Computed values

Within r²SCAN, ZnCu₂SiTe₂Se₂ (C2, monoclinic) is found to have a band centre from the valence band top (filled shells, Te 5s) of -11.85 eV, an electrons per atom (filled shells, Te 5p) of 4.6, a band centre from the valence band top (filled shells, Te 5p) of -3.33 eV, an electrons per atom (filled shells, Se 4p) of 4.8 and a band centre from the valence band top (filled shells, Se 4p) of -4.02 eV.
In₅CsBr₆ (C2/m, monoclinic) was studied in r²SCAN+rVV10, where its band centre from the valence band top (filled shells, Br 4p) equals -3.04 eV.
Hg3AsS4Cl (P63mc) was studied in r²SCAN, where its band centre from the valence band top (filled shells, S 3p) equals -2.54 eV, its electrons per atom (filled shells, Cl 3p) equals 5.7 and its band centre from the valence band top (filled shells, Cl 3p) equals -1.87 eV.
Within r²SCAN+rVV10, yellow-phase rubidium triiodoplumbate is found to have a band centre from the valence band top (filled shells, I 5p) of -1.43 eV.
Within r²SCAN+rVV10, Sn₂CaCs₃Br₉ (P3̄m1, trigonal) is found to have a band centre from the valence band top (filled shells, Br 4p) of -2.77 eV.
Within r²SCAN, Ti₃La₆S₁₄ (P3, trigonal) is found to have a band centre from the valence band top (filled shells, S 3p) of -3.54 eV.
MnLi₂GeCl₆ (R3, rhombohedral) was studied in r²SCAN+U, where its band centre from the valence band top (filled shells, Cl 3p) equals -2.60 eV.
Within r²SCAN+rVV10, Cs2Ag2NpSe4 (C2/m) is found to have a band centre from the valence band top (filled shells, Np 5f) of -1.06 eV, an electrons per atom (filled shells, Se 4p) of 4.8 and a band centre from the valence band top (filled shells, Se 4p) of -2.24 eV.
Within r²SCAN+rVV10, In₂Ba₅As₆ (Pbam, orthorhombic) is found to have a band centre from the valence band top (filled shells, As 4s) of -9.95 eV, an electrons per atom (filled shells, As 4p) of 4.4 and a band centre from the valence band top (filled shells, As 4p) of -1.81 eV.
Ga₅AuTe₈ (C2, monoclinic) was studied in r²SCAN+rVV10, where its band centre from the valence band top (filled shells, Te 5s) equals -11.50 eV, its electrons per atom (filled shells, Te 5p) equals 4.2 and its band centre from the valence band top (filled shells, Te 5p) equals -3.08 eV.
In₂BaTe₄ (Cccm, orthorhombic) was studied in r²SCAN+rVV10, where its band centre from the valence band top (filled shells, Te 5s) equals -10.22 eV, its electrons per atom (filled shells, Te 5p) equals 4.6 and its band centre from the valence band top (filled shells, Te 5p) equals -1.57 eV.
InMg₂CuSe₄ (Cm, monoclinic) was studied in r²SCAN+rVV10, where its band centre from the valence band top (filled shells, Se 4p) equals -3.34 eV.
rhombohedral Mo₄GaSe₈ was studied in r²SCAN, where its band centre from the valence band top (filled shells, Se 4p) equals -3.32 eV.
gallium sesquitelluride (Ga₂Te₃) (Cc, monoclinic) was studied in r²SCAN+rVV10, where its band centre from the valence band top (filled shells, Te 5p) equals -2.74 eV.
GaK₂AsI₆ (R3, rhombohedral) was studied in r²SCAN+rVV10, where its band centre from the valence band top (filled shells, As 4s) equals -11.52 eV, its electrons per atom (filled shells, As 4p) equals 2.8, its electrons per atom (filled shells, I 5p) equals 5.3 and its band centre from the valence band top (filled shells, I 5p) equals -3.00 eV.
Within r²SCAN+rVV10, VPbCsSe₄ (P2₁/m, monoclinic) is found to have a band centre from the valence band top (filled shells, V 3d) of -1.99 eV, an electrons per atom (filled shells, Se 4p) of 4.6 and a band centre from the valence band top (filled shells, Se 4p) of -1.72 eV.
Within r²SCAN+rVV10, In₂BaAs₂ (P2/m, monoclinic) is found to have a band centre from the valence band top (filled shells, As 4s) of -10.61 eV, an electrons per atom (filled shells, As 4p) of 4.1 and a band centre from the valence band top (filled shells, As 4p) of -2.55 eV.
Within r²SCAN+rVV10, RbK2AlSb2 (Ibam) is found to have a band centre from the valence band top (filled shells, Sb 5s) of -8.27 eV, an electrons per atom (filled shells, Sb 5p) of 4.3 and a band centre from the valence band top (filled shells, Sb 5p) of -1.28 eV.
Within r²SCAN+rVV10, AgInTeSe (I212121) is found to have a band centre from the valence band top (filled shells, Te 5s) of -11.12 eV, an electrons per atom (filled shells, Te 5p) of 4.5, a band centre from the valence band top (filled shells, Te 5p) of -2.49 eV, an electrons per atom (filled shells, Se 4p) of 4.7 and a band centre from the valence band top (filled shells, Se 4p) of -2.91 eV.
Within r²SCAN+U+rVV10, MnLi₂GeBr₆ (R3, rhombohedral) is found to have a band centre from the valence band top (filled shells, Br 4p) of -2.26 eV.
Within r²SCAN, LiCe(BH4)3Cl (I-43m) is found to have a band centre from the valence band top (filled shells, H 1s) of -4.74 eV, an electrons per atom (filled shells, Cl 3p) of 5.5 and a band centre from the valence band top (filled shells, Cl 3p) of -4.10 eV.
Within r²SCAN+rVV10, AuCeCsTe₃ (Cmcm, orthorhombic) is found to have a band centre from the valence band top (filled shells, Au 5d) of -3.91 eV, an electrons per atom (filled shells, Te 5s) of 1.7, a band centre from the valence band top (filled shells, Te 5s) of -10.67 eV, an electrons per atom (filled shells, Te 5p) of 4.5 and a band centre from the valence band top (filled shells, Te 5p) of -2.01 eV.
Within r²SCAN+rVV10, LuBr₂Cl (C2/m, monoclinic) is found to have a band centre from the valence band top (filled shells, Cl 3p) of -2.12 eV.
Within r²SCAN, UPt₃Rb₂S₆ (Fmmm, orthorhombic) is found to have a band centre from the valence band top (filled shells, U 5f) of -0.82 eV, an electrons per atom (filled shells, S 3p) of 4.6 and a band centre from the valence band top (filled shells, S 3p) of -3.61 eV.